MACE-MPA-0 (machine-learned potential) gives BaZnSi3 (I4mm) a conventional cell volume (10 atoms) of 209.0 Å³.